CePt$_{2}$ [Fd$\bar{3}$m] by SCAN -> unit cell volume (Z = 8) 452.6 Å³
Ru$_{2}$CoPtSi$_{8}$ [R3m] by PBEsol -> volume of the unit cell (hexagonal axes, 36 atoms) 519.5 Å³
MnRuAuAl [F$\bar{4}$3m] by mBEEF -> cell volume V 228.7 Å³, number of formula units Z 4
ZnScGaO$_{4}$ [R3m] by r2SCAN+rVV10 -> unit-cell volume (hexagonal axes) 234.8 Å³, number of formula units Z 3